* rhombohedral InAlN₂ (space group R-3m): r2SCAN meta-GGA unit cell volume (hexagonal axes) 125.3 Å³, number of formula units Z 3